Computed values

Calculations on SrYSn6 (space group P4/mmm, No. 123) with DFT (r2SCAN) yield a states at Fermi level with spin-orbit coupling of 0.42 per eV per atom.
Calculations on Rb2NdTbS4 (space group P2/m, No. 10) with r2SCAN+rVV10 shifted to the HSE06 gap yield a refractive index at long wavelengths of 2.16, an electronic permittivity of 4.67, a refractive index at 589 nm of 2.27, a birefringence at long wavelengths of 0.100, a birefringence at 589 nm of 0.128 and a Abbe number of 14.
With DFT (r2SCAN), we obtain for Pt8InGa2 (space group C2/m, No. 12) a quadrupole coupling size (Ga) of 22.0 MHz and a highest NQR line (Ga) of 11.9 MHz.
Calculations on Mo substituting for Ti in Ti3Ni (space group Pm-3n) (1 in 24) with hybrid DFT (HSE06) (remark: doubtful: it includes the strain energy of another functional's geometry) yield a substitution energy of -0.26 eV.
Calculations on the La5Zn2Sn (001) surface (space group I4/mcm, No. 140) (terminated by a half-occupied layer of Sn, with 2 La beneath) with DFT (r2SCAN) yield a tensile surface stress averaged over directions of 1.1 N/m.
With MS2, we obtain for C11b Cr2Al (space group I4/mmm, No. 139) a volume of 12.2 Å³/atom.
Calculations on electrons in NaInO2 (space group R-3m) with r2SCAN with spin–orbit coupling yield a Seebeck coefficient at 300 K (doping 1e+18 per cm³) of -340 μV/K, a Seebeck coefficient at 300 K (doping 1e+19 per cm³) of -157 μV/K and a Seebeck coefficient at 300 K (doping 1e+20 per cm³) of -44 μV/K.
Calculations on Pd2ZnIn (space group Fm-3m) with DFT (r2SCAN) yield a bulk modulus of 146 GPa.
Calculations on SrAlRuO6 (space group P312, No. 149) with DFT (r2SCAN) yield a nearest neighbours (Al–O) of 1.88 Å, a nearest neighbours (Ru–O) of 1.88 Å and a nearest neighbours (Sr–O) of 2.54 Å.
With hybrid DFT (HSE06), we obtain for CsNpSn2Br8 (space group P-1, No. 2) a calculated least direct gap of 3.06 eV.
Calculations on HfCu4Au (space group F-43m, No. 216) with DFT (r2SCAN) yield a volume of 13.6 Å³/atom.
With r2SCAN+D3(BJ), we obtain for a neutral H interstitial in Fr2PdH6 (space group Fm-3m) (36-atom cell) a net spin moment of the cell of 1 μB.
With hybrid DFT (HSE06), we obtain for RbBaNbO4 (space group P4/nmm) a calculated least direct gap of 3.09 eV.
With DFT (r2SCAN), we obtain for BaTi(PO4)2 (space group C2/m) a volume of 13.9 Å³/atom.
Calculations on CsKPaBr6 (space group P-31c, No. 163) with r2SCAN+rVV10 yield a sizes of spin moments (with spin-orbit coupling, Pa) of 0.90 μB and a net spin moment (with spin-orbit coupling) of 0.94 μB per formula unit.
Calculations on CoRhPt (space group I4mm) with DFT (r2SCAN) (remark: metallic, and in good metals electrons carry most of the heat) yield a bulk over shear modulus of 2.16, a longitudinal sound speed of 5.15 km/s, a transverse sound speed of 2.76 km/s, a mean sound speed of 3.08 km/s, a Debye temperature of 384 K and a minimum lattice thermal conductivity of 1.0 W/(m K).
With r2SCAN+rVV10, we obtain for tetragonal TaAs(103) on cubic ZnSe(110) (remark: this method failed a lab check: work of separation) a work of separation of 0.428 J/m².
Calculations on cubic SrTl(111) on wurtzite-derived Zn2PN3(100) with r2SCAN+rVV10 yield a shortest distance across of 2.53 Å and an interface dipole of -1.75 eV.
Calculations on scheelite-type barium tungstate with DFT (r2SCAN) yield a mean on site force constant (Ba) of 97 N/m, a mean on site force constant (W) of 1043 N/m and a mean on site force constant (O) of 260 N/m.
Calculations on In3TiBr6 (space group P21/c, No. 14) with r2SCAN+U+rVV10 yield a field gradient Vzz (Ti) of 7.37 ×10²¹ V/m², a field gradient's asymmetry (Ti) of 0.16, a quadrupole coupling size (Ti) of 44.0 MHz and a highest NQR line (Ti) of 9.41 MHz.
Calculations on Ti3V3C (space group Fd-3m) with DFT (r2SCAN) yield a mean Bader charge (Ti) of 1.19 e, a mean Bader charge (V) of -0.47 e and a mean Bader charge (C) of -2.17 e.
With r2SCAN+rVV10, we obtain for amorphous Ti45Zn31Ba15Ta9 oxide (remark: a learned potential made the glass) a mean Born charge (Ba) of 2.90 e, a mean Born charge (O) of -2.35 e, a mean Born charge (Ta) of 5.88 e, a mean Born charge (Ti) of 4.60 e and a mean Born charge (Zn) of 2.27 e.
Calculations on Ag4CuI5 (space group I-4, No. 82) (element: Ag) with r2SCAN+rVV10, harmonic yield a lowest optical phonon at Γ (negative if imaginary) by r2SCAN of 22 cm⁻¹, a highest phonon at Γ without the LO shift by r2SCAN of 142 cm⁻¹, a lowest phonon among the waves that double the cell (negative if imaginary) by r2SCAN of 15 cm⁻¹, a most imaginary phonon (negative, or 0 if there is none) by r2SCAN of 0 cm⁻¹, a top of the phonon spectrum by r2SCAN of 145 cm⁻¹ and a mean phonon frequency by r2SCAN of 82 cm⁻¹.
Calculations on BaSb (space group P-62m) with r2SCAN+rVV10 yield a mean on site force constant (Ba) of 59 N/m and a mean on site force constant (Sb) of 71 N/m.